| crystal | space group | case | functional | result |
|---|---|---|---|---|
| Ba<sub>7</sub>PdAu<sub>4</sub> | Cm, monoclinic | - | DFT (r2SCAN) | total DOS at the Fermi energy calculated with SOC 0.65 per eV per atom |
| Sr<sub>2</sub>Cu<sub>2</sub>IrO<sub>5</sub> | P2/m, monoclinic | - | DFT (r2SCAN) | volumetric mass density 6.40 g/cc; formation energy with respect to competing phases 317 meV atom⁻¹; cohesive energy of the solid 4.66 eV/atom; DOS at E<sub>F</sub> 0.33 per eV per atom |
| PbSiP<sub>2</sub> | I-42d, tetragonal | - | HSE06+D3 | atomic volume 21.1 Å³ per atom |
| C24H19NO5S | P1 | - | r2SCAN+rVV10 | stiffness coefficient c<sub>11</sub> 20.1 GPa; stiffness coefficient c<sub>12</sub> 9.9 GPa; stiffness coefficient c<sub>13</sub> 10.2 GPa; stiffness coefficient c<sub>22</sub> 16.5 GPa; stiffness coefficient c<sub>23</sub> 8.9 GPa; stiffness coefficient c<sub>33</sub> 25.2 GPa |
| CaTiSe<sub>3</sub> | P6<sub>3</sub>/mmc, hexagonal | - | r2SCAN+rVV10 | CIELAB lightness L* 61; CIE a* 6; CIELAB b* -3; colour coordinate C* (CIELAB) 6 |
| Na3Mn(CO3)(PO4) | P21/m | - | r2SCAN+U | B<sub>0</sub> 66 GPa |
| hexagonal Mg<sub>2</sub>Ni | P6<sub>2</sub>22, hexagonal | +1.5% [11-20]/[1-100] shear strain | DFT (r2SCAN) | electronic density of states near the Fermi level (within about 0.4 eV) 0.475 states/eV per atom; strain energy 0.468 meV atom⁻¹; shear stress σ<sub>s</sub> 0.612 GPa |
| Mn<sub>2</sub>Pd<sub>3</sub>O<sub>8</sub> | C2/m, monoclinic | temperature: 600 K | r2SCAN+U | heat-carrier mean free path (median) 35 nm; median phonon group velocity (heat-carrying modes) 3.3 km s⁻¹; median phonon lifetime (heat-carrying modes) 9.2 ps |